Computed values

Pt$_{3}$AuZn$_{2}$ [P4/mmm, tetragonal] by r2SCAN+SOC => unit cell volume 89.08 Å³, number of atoms in the cell 6
Hf$_{3}$As [C2/c, monoclinic] by r²SCAN => unit cell volume (Z = 16) 1276 Å³
InAl3N4 [R3m] by PET-MAD-S 1.6+D3(BJ) (machine-learned potential) => unit cell volume (hexagonal axes) 277.3 Å³, number of atoms in the cell 24
hexagonal GaTe by r2SCAN+D3(BJ) => unit cell volume (Z = 4) 243.8 Å³, volume per atom 30.47 Å³